- NaHSe (Ama2): HSE06 computed direct gap E$_{g}$^dir 3.73 eV
- Fe$_{2}$Na$_{3}$N$_{4}$ (P-1): PBEsol+DMFT at 600 K, paramagnetic m*/m$_{band}$ (DMFT) 1.8, DMFT electronic specific heat coefficient per formula unit 30.8 mJ/(mol K²), largest equal-time local moment along one axis in DMFT 2.05 μ_B, largest long-time local moment (z component, paramagnetic DMFT) 1.0 μ_B, PM-state E$_{gap}$ (DMFT) 0.0 eV
- PbBaSe$_{2}$ (P4/mmm): PET-OMAD-S (machine-learned potential) cell volume per atom 32.1 Å^3/atom
- Li8SeS3 (Pm-3m): PBEsol cell volume per atom 15.7 Å^3/atom